Computed values

SevenNet-l3i5+D3(BJ) (machine-learned potential) run on orthorhombic SrGeOSe2 (space group P2_12_12_1) finished: cell volume (Z = 4) = 476.7 Å³
DFT-r2SCAN run on orthorhombic cobalt ditelluride finished: cell volume = 134.2 Å³, number of formula units Z = 2
r2SCAN-L run on trigonal In7AlN4P4 (space group P3m1) finished: cell volume = 316.0 Å³, number of formula units Z = 1
DFT-HSE06 run on monoclinic Ca3MgV12O32 (space group C2/m) finished: cell volume = 1252 Å³, number of atoms in the cell = 96